| Crystal | Space group | Functional | Result |
|---|---|---|---|
| As2HRbZn2 | I4mm | DFT-r2SCAN | ρ 4.76 g/cm^3 |
| zinc silicon nitride | R-3m | PET-OMAD-S (machine-learned potential) | elastic stiffness c44 60.72 GPa; Poisson's ratio from the Hill-averaged bulk and shear moduli 0.298; speed of sound (longitudinal, polycrystalline) 8.420 km s⁻¹; shear sound speed (polycrystalline) 4.519 km s⁻¹; Debye temperature Θ_D from the average sound velocity 735.9 K |